DFT results

Within PBEsol+U+V, CoCrO(PO₄) (C2/c) (element: Co) is found to have a mean Hubbard parameter U from linear-response calculations of 7.64 eV, a metal–ligand Hubbard ⟨V⟩ (LR) of 0.98 eV and a d character of the VBM (PBEsol+U+V) of 18 %.